Calculated properties

Calculations on Cs$_{2}$LiP in #63 with r2SCAN+rVV10 yield a ΔH$_{f}$ of -0.52 eV per atom.
With r2SCAN+rVV10, we obtain for C$_{9}$H$_{4}$S$_{4}$ in #15 a ΔH$_{f}$ of 0.13 eV per atom.
With SevenNet-0 (machine-learned potential), we obtain for AgAu$_{2}$In$_{2}$Pd$_{3}$ in #160 a ΔH$_{f}$ of -0.33 eV per atom.
Calculations on L12 NbRh$_{3}$ with r2SCAN yield a ΔH$_{f}$ of -0.57 eV per atom.
With r2SCAN, we obtain for FeLa$_{8}$Sn$_{2}$ in #12 a ΔH$_{f}$ of -0.33 eV per atom.
With PBEsol, we obtain for BrFRb in #139 a ΔH$_{f}$ of -1.89 eV per atom.
With r2SCAN+U, we obtain for CsF$_{6}$MoZn in #74 a ΔH$_{f}$ of -2.84 eV per atom.
With MACE-MPA-0 (machine-learned potential), we obtain for CoCu$_{2}$IrNi$_{2}$ in #12 a ΔH$_{f}$ of 0.07 eV per atom.
With r2SCAN+U, we obtain for Fe$_{2}$O$_{6}$SnTl in #1 a ΔH$_{f}$ of -1.49 eV per atom.
Calculations on Fe$_{3}$Mn$_{2}$NiPt$_{6}$ in #12 with PBEsol (remark: not the ground state) yield a ΔH$_{f}$ of -0.19 eV per atom.
With SevenNet-0+D3(BJ) (machine-learned potential), we obtain for a two-dimensional structure of Br$_{4}$MnPb in #10 (1 layer) a ΔH$_{f}$ of -1.02 eV per atom.
With PET-MAD-S 1.6+D3(BJ) (machine-learned potential), we obtain for Br$_{3}$InK in #146 a ΔH$_{f}$ of -1.53 eV per atom.